Calculated properties

| Crystal | Symmetry | Case | Method | Result |
|---|---|---|---|---|
| EuGa2Si2O8 | P-3 | at 300 K | r2SCAN meta-GGA | force from third-order IFCs as % of that from second-order IFCs at classical thermal displacements 15; Γ_4ph as a percentage of Γ_total for heat-carrying phonons 15; percentage of lattice thermal conductivity from wave-like tunnelling 9 |
| aluminum tetraoxycarbide (Al4CO4) | Cmc21 | 300 K | r2SCAN meta-GGA | force from third-order IFCs as % of that from second-order IFCs at classical thermal displacements 14; Γ_4ph as a percentage of Γ_total for heat-carrying phonons 3; percentage of lattice thermal conductivity from wave-like tunnelling 1 |
| ZnSnAsP | R3m | at 600 K | r2SCAN meta-GGA | force from third-order IFCs as % of that from second-order IFCs at classical thermal displacements 24; Γ_4ph as a percentage of Γ_total for heat-carrying phonons 26; percentage of lattice thermal conductivity from wave-like tunnelling 1 |
| NaScS2 | R-3m | at 300 K | r2SCAN meta-GGA | force from third-order IFCs as % of that from second-order IFCs at classical thermal displacements 19; Γ_4ph as a percentage of Γ_total for heat-carrying phonons 15; percentage of lattice thermal conductivity from wave-like tunnelling 2 |
| tetragonal AuCsBr3 perovskite | - | 300 K | r2SCAN+rVV10 | force from third-order IFCs as % of that from second-order IFCs at classical thermal displacements 24; Γ_4ph as a percentage of Γ_total for heat-carrying phonons 25; percentage of lattice thermal conductivity from wave-like tunnelling 23 |
| ordered Sr0.375Ca0.625Te | R-3m | 300 K | r2SCAN+rVV10 | force from third-order IFCs as % of that from second-order IFCs at classical thermal displacements 20; Γ_4ph as a percentage of Γ_total for heat-carrying phonons 9 |
| lanthanum triiodide (LaI3) | Cmcm | 300 K | r2SCAN+rVV10 | force from third-order IFCs as % of that from second-order IFCs at classical thermal displacements 18; Γ_4ph as a percentage of Γ_total for heat-carrying phonons 7; percentage of lattice thermal conductivity from wave-like tunnelling 6 |
| Ba2CuAs2O8 | C2/m | 600 K | r2SCAN meta-GGA | force from third-order IFCs as % of that from second-order IFCs at classical thermal displacements 24; Γ_4ph as a percentage of Γ_total for heat-carrying phonons 28; percentage of lattice thermal conductivity from wave-like tunnelling 27 |